First-principles data

Compound; Space group; System; Functional; Remark; Result
intermetallic Ni2Pt3Zn4; C2/m, #12; -; DFT-r2SCAN; -; "volume dependence of the magnetic moment, ∂ln m/∂ln V 7.47; modulus of hydrostatic compression 185 GPa"
platinum lead antimonide Pt3Pb2Sb; Cmcm, #63; (100)-oriented surface; DFT-r2SCAN; -; workfunction 4.16 eV
intermetallic Y6Mg23Rh; Fm-3m, #225; -; DFT-r2SCAN; -; "Y 4d PDOS per atom integrated over occupied states 2.4; E_F-referenced center of mass of the occupied Y 4d partial DOS -1.41 eV; Rh 4d PDOS per atom integrated over occupied states 8.4; E_F-referenced center of mass of the occupied Rh 4d partial DOS -2.91 eV"
K4Na2Si6O15; C2/c, #15; magnesium-on-sodium substitution (Mg(Na)); DFT-HSE06; further charges may be stable; "(+/0) donor level above the valence band 5.78 eV; (+/0) donor level below the conduction band 0.21 eV"